Simulation summary

Al1 Cl6 V1 [C2/c] by r2SCAN+U+rVV10 shifted to the HSE06 gap -> onset of direct absorption at 1 per μm 3.00 eV, calculated onset above band gap 0.12 eV, onset of direct absorption at 10 per μm 4.05 eV, direct absorption at 589 nm 0.00 per μm, efficiency of an ideal solar cell 0.5 μm thick by direct absorption 2.1 %
C16H16N2O4Se [C2/c] by r2SCAN+rVV10 shifted to the HSE06 gap -> onset of direct absorption at 1 per μm 3.29 eV, calculated onset above band gap 0.53 eV, onset of direct absorption at 10 per μm 3.32 eV, direct absorption at 589 nm 0.00 per μm, efficiency of an ideal solar cell 0.5 μm thick by direct absorption 2.8 %
Br5 Ca1 In1 Mn1 [C2/c] by r2SCAN+U+rVV10 shifted to the HSE06 gap -> onset of direct absorption at 1 per μm 4.32 eV, calculated onset above band gap 0.23 eV, onset of direct absorption at 10 per μm 4.50 eV, direct absorption at 589 nm 0.00 per μm, efficiency of an ideal solar cell 0.5 μm thick by direct absorption 0.0 %
Ca1 O14 P4 Sn3 [P21/c] by r2SCAN shifted to the HSE06 gap -> onset of direct absorption at 1 per μm 3.10 eV, calculated onset above band gap 0.02 eV, onset of direct absorption at 10 per μm 3.17 eV, direct absorption at 589 nm 0.00 per μm, efficiency of an ideal solar cell 0.5 μm thick by direct absorption 3.3 %
La2LuRhO6 [P21/c] by r2SCAN shifted to the HSE06 gap -> onset of direct absorption at 1 per μm 3.93 eV, calculated onset above band gap 0.24 eV, onset of direct absorption at 10 per μm 4.29 eV, direct absorption at 589 nm 0.00 per μm, efficiency of an ideal solar cell 0.5 μm thick by direct absorption 0.1 %
Cs2 Eu1 F6 K1 [P-1] by r2SCAN shifted to the HSE06 gap -> onset of direct absorption at 1 per μm 7.32 eV, calculated onset above band gap 2.03 eV, onset of direct absorption at 10 per μm 8.36 eV, direct absorption at 589 nm 0.00 per μm, efficiency of an ideal solar cell 0.5 μm thick by direct absorption 0.0 %
CaIn2HfO6 [R3] by r2SCAN shifted to the HSE06 gap -> onset of direct absorption at 1 per μm 4.31 eV, calculated onset above band gap 0.13 eV, onset of direct absorption at 10 per μm 5.02 eV, direct absorption at 589 nm 0.00 per μm, efficiency of an ideal solar cell 0.5 μm thick by direct absorption 0.0 %
C5H6Cl2HgI2N2 [P-1] by r2SCAN+rVV10 shifted to the HSE06 gap -> onset of direct absorption at 1 per μm 4.22 eV, calculated onset above band gap 0.10 eV, onset of direct absorption at 10 per μm 4.32 eV, direct absorption at 589 nm 0.00 per μm, efficiency of an ideal solar cell 0.5 μm thick by direct absorption 0.0 %
Br6 Sb1 Y1 [C2] by r2SCAN+rVV10 shifted to the HSE06 gap -> onset of direct absorption at 1 per μm 3.84 eV, calculated onset above band gap 0.09 eV, onset of direct absorption at 10 per μm 3.94 eV, direct absorption at 589 nm 0.00 per μm, efficiency of an ideal solar cell 0.5 μm thick by direct absorption 0.2 %
C6H12CoN8O8 [P-1] by r2SCAN+rVV10 shifted to the HSE06 gap -> onset of direct absorption at 1 per μm 4.26 eV, calculated onset above band gap 0.46 eV, onset of direct absorption at 10 per μm 4.34 eV, direct absorption at 589 nm 0.00 per μm, efficiency of an ideal solar cell 0.5 μm thick by direct absorption 0.0 %
Br4 Cd1 K1 Rb1 [P21/m] by r2SCAN+rVV10 shifted to the HSE06 gap -> onset of direct absorption at 1 per μm 4.45 eV, calculated onset above band gap 0.06 eV, onset of direct absorption at 10 per μm 5.15 eV, direct absorption at 589 nm 0.00 per μm, efficiency of an ideal solar cell 0.5 μm thick by direct absorption 0.0 %
Cs1 K2 Np1 O5 [Immm] by r2SCAN shifted to the HSE06 gap -> onset of direct absorption at 1 per μm 4.08 eV, calculated onset above band gap 0.99 eV, onset of direct absorption at 10 per μm 4.12 eV, direct absorption at 589 nm 0.00 per μm, efficiency of an ideal solar cell 0.5 μm thick by direct absorption 0.7 %
Hg1 O6 Pb2 S1 [C2] by r2SCAN shifted to the HSE06 gap -> onset of direct absorption at 1 per μm 4.04 eV, calculated onset above band gap 0.16 eV, onset of direct absorption at 10 per μm 4.18 eV, direct absorption at 589 nm 0.00 per μm, efficiency of an ideal solar cell 0.5 μm thick by direct absorption 0.0 %
K5 O6 Re1 [C2/m] by r2SCAN shifted to the HSE06 gap -> onset of direct absorption at 1 per μm 4.10 eV, calculated onset above band gap 0.28 eV, onset of direct absorption at 10 per μm 4.44 eV, direct absorption at 589 nm 0.00 per μm, efficiency of an ideal solar cell 0.5 μm thick by direct absorption 0.0 %
O10 Pb1 Si1 Te1 Zn4 [Pnma] by r2SCAN shifted to the HSE06 gap -> onset of direct absorption at 1 per μm 4.41 eV, calculated onset above band gap 0.31 eV, onset of direct absorption at 10 per μm 4.74 eV, direct absorption at 589 nm 0.00 per μm, efficiency of an ideal solar cell 0.5 μm thick by direct absorption 0.0 %
Si6O7Cl10 [P21/m] by r2SCAN+rVV10 shifted to the HSE06 gap -> onset of direct absorption at 1 per μm 7.61 eV, calculated onset above band gap 0.54 eV, onset of direct absorption at 10 per μm 8.44 eV, direct absorption at 589 nm 0.00 per μm, efficiency of an ideal solar cell 0.5 μm thick by direct absorption 0.0 %